r2SCAN+U gives Ag₆NiF₈ (space group R3̄) a saturation magnetisation μ_0M_s of 0.11 T.
r2SCAN gives Hf₃Co₄As₄ (space group Pm) a saturation magnetisation μ_0M_s of 0.24 T and a spin polarization ratio at the Fermi level of -54 %.
r2SCAN predicts that Ni₅InSe₈ (space group F4̄3m) has a saturation magnetisation μ_0M_s of 0.13 T and a spin polarization ratio at the Fermi level of 99 %.
r2SCAN+U predicts that Li₄FePtO₆ (space group C2) has a saturation magnetisation μ_0M_s of 0.44 T and a spin polarization ratio at the Fermi level of 100 %.
r2SCAN+rVV10 gives CaCoP (space group P4/nmm) a saturation magnetisation μ_0M_s of 0.11 T and a spin polarization ratio at the Fermi level of 34 %.
r2SCAN gives L12 La₃In a saturation magnetisation μ_0M_s of 0.083 T and a spin polarization ratio at the Fermi level of 16 %.
r2SCAN+rVV10 predicts that Rb₃La₂PuS₆ (space group C2/m) has a saturation magnetisation μ_0M_s of 0.16 T.
r2SCAN predicts that La₁₁Fe₄Ge₆ (space group C2/m) has a saturation magnetisation μ_0M_s of 0.045 T and a spin polarization ratio at the Fermi level of 38 %.